r2SCAN run on CaAg2Zn (space group Cmcm, no. 63) finished: ΔE_f = -0.22 eV per atom
HSE06 run on SrGaH5 (space group Pnma) finished: calculated lowest direct bandgap = 4.74 eV, calculated band-gap energy (incl. SOC) = 4.60 eV
r2SCAN + spin-orbit coupling run on indium(I) sulfide (space group P31m, no. 157) (remark: The undoped crystal's own electrons and holes change the coefficient by 10 μV/K or more up to 10²⁰ per cm³ at 300 K, up to 10²⁰ at 600 K and up to 10²¹ at 900 K, and the second set's often at heavier doping and lower temperature too. Those values hang on the overlap, and on giving electrons and holes the same relaxation time. r2SCAN can close a real gap. HSE06 gives these bands no gap) finished: undoped thermopower S at room temperature with relaxation time inversely proportional to the DOS = 27 μV K⁻¹, undoped thermopower S at 600 K with relaxation time inversely proportional to the DOS = 29 μV K⁻¹, undoped thermopower S at 900 K with relaxation time inversely proportional to the DOS = 29 μV K⁻¹
r2SCAN run on Y3GaSe2 (space group Immm, no. 71), -2% biaxial strain in the (001) plane finished: frequency of the lowest Γ-point optical mode (negative values denote imaginary frequencies) = 97.68 cm⁻¹
r2SCAN run on Y2CuAl3 (space group P3m1, no. 156) finished: average net Bader charge per Y atom = 1.54 e, average net Bader charge per Cu atom = -1.48 e, average net Bader charge per Al atom = -0.53 e
r2SCAN run on γ-lithium orthovanadate finished: max. phonon frequency = 954 cm⁻¹, maximum ω_LO(Γ) = 954 cm⁻¹, average phonon frequency = 426 cm⁻¹, Θ_D from the first moment of the phonon DOS = 818 K, maximum phonon gap = 210 cm⁻¹, zero-point energy (ZPE) = 79.3 meV per atom
r2SCAN with HSE06 band edges run on AgNb3O8 (space group Ibam, no. 72), antisite niobium on the silver sublattice (remark: further charges may be stable) finished: (4+/3+) CTL above the VBM = 2.36 eV, (4+/3+) CTL below the CBM = 0.68 eV
HSE06, corrected for spin-orbit coupling run on B2 LuIr finished: ΔE_f = -1.00 eV per atom [experimental value: formation enthalpy -171 kJ/mol (298 K, high temperature calorimetry)]
r2SCAN + spin-orbit coupling run on aluminum sulfide (space group R-3c, no. 167), electrons as charge carriers finished: Seebeck coefficient α for a doping density of 1e+18/cm³ at 600 K = -551 μV K⁻¹, Seebeck coefficient α for a doping density of 1e+19/cm³ at 600 K = -354 μV K⁻¹, Seebeck coefficient α for a doping density of 1e+20/cm³ at 600 K = -169 μV K⁻¹, Seebeck coefficient α for a doping density of 1e+21/cm³ at 600 K = -68 μV K⁻¹
r2SCAN run on ZrFe3 (space group R3m, no. 160) finished: crystallographic density D_x = 7.54 g cm⁻³, cohesive energy of the solid = 5.07 eV per atom, DOS at E_F = 0.539 per eV per atom
r2SCAN+rVV10 run on ZnSe(110) on top of IrP3(110) finished: ideal work of separation (W_sep) = 1.27 J m-2, minimum distance across the interface d_min = 2.34 Å, interface dipole (ID) = 0.521 eV
r2SCAN run on Rb2Li3GaS4 (space group Ibam, no. 72) finished: ΔE_f = -1.44 eV per atom
HSE06+TS (on r2SCAN+rVV10's structures) run on cadmium hydroxychloride (space group P6_3mc, no. 186), scheme: MBD-FI, parts: layers finished: E_exf (HSE06+TS) = 45.8 meV Å⁻²
r2SCAN run on scandium tantalate (space group C2/c, no. 15) finished: electron density-of-states effective mass = 2.4 mₑ, effective density of states in the conduction band at room temperature = 9.5e+19 cm⁻³, spacing of the two lowest CBs = 0.00 eV, effective mass of a hole (m*_h) = 2.7 mₑ, hole density-of-states effective mass = 5.4 mₑ, valence band effective density of states N_v at room temperature = 3.2e+20 cm⁻³
PBEsol run on La2AgSn (space group Fm-3m) finished: atomic volume = 28.1 Å³/atom
r2SCAN+rVV10 with dielectric-dependent hybrid r2SCAN band edges run on GaSb(110) on CdZnTe2(100) [zincblende (110)], fit 2 (remark: not checked against measurements) finished: E_v(GaSb) - E_v(CdZnTe2) = 0.86 eV, E_c(GaSb) - E_c(CdZnTe2) = -0.37 eV
the study of a defect in HSE06 (with r2SCAN+rVV10's lattice and size correction) run on CsTmCdTe3 (space group Cmcm, no. 63), interstitial hydrogen (remark: 4f levels left out) finished: defect acceptor charge transition level (CTL) relative to E_V from the HSE06 hybrid functional = 1.07 eV, deepest defect energy level above the VBM or below the CBM, whichever is closer (DFT-HSE06) = 1.07 eV, depth of the hydrogen interstitial donor level below the conduction band edge, from HSE06 = 1.14 eV, HSE06 formation energy of H_i⁺ at the VBM (H2 gas reference) = 0.98 eV
HSE06 run on TaCuZn2 (space group P4mm, no. 99), indium on the zinc site (next to 4 Ta and 8 Zn), 1 in 16 finished: substitutional energy = 0.29 eV
r2SCAN+rVV10 shifted to the HSE06 gap run on Fr2AcAgCl6 (space group Fm-3m) finished: long-wavelength limit of the optical refractive index n_∞ = 1.73, high-frequency relative permittivity = 2.99, refractive index at 589 nm = 1.75, Abbe number = 44, direct absorption edge (α = 1 μm⁻¹) = 5.41 eV, calculated optical absorption onset relative to E_g = 0.72 eV
r2SCAN + spin-orbit coupling run on hexagonal Rb3Sb (space group P63/mmc) (remark: The undoped crystal's own electrons and holes change the coefficient by 10 μV/K or more up to 10¹⁹ per cm³ at 600 K and up to 10²⁰ at 900 K, and the second set's often at heavier doping and lower temperature too. Those values, of which some even have their sign reversed, hang on the gap, and on giving electrons and holes the same relaxation time. r2SCAN usually makes a gap too narrow. HSE06 gives these bands a gap of 0.59 eV) finished: intrinsic carrier density at room temperature = 6.1e+15 cm⁻³, intrinsic carrier density at 600 K = 1.3e+18 cm⁻³, intrinsic carrier density at 900 K = 9.4e+18 cm⁻³
r2SCAN run on NiPtSi4 (space group P4/mmm, no. 123) finished: density of states N(E) averaged over approximately E_F ± 0.4 eV = 0.257 states/eV per atom, energy relative to the composition-weighted average of NiSi2 and PtSi2 in their Fm-3m forms = 29.45 meV per atom
r2SCAN+rVV10 run on FrInTe (space group Cmcm, no. 63) finished: density of states at the Fermi level = 0.040 per eV per atom
r2SCAN+U run on vanadium dioxide (space group P-1, no. 2), at 300 K finished: third-order anharmonic force in classically sampled thermal configurations as a percent of the harmonic force = 15, % of heat-carrying phonon scattering from 4ph processes = 11, percentage of κ_lat carried by phonon coherences = 16
r2SCAN run on CoFeS4 (space group P2_1/c, no. 14) finished: magnetization M = 0.17 μB per atom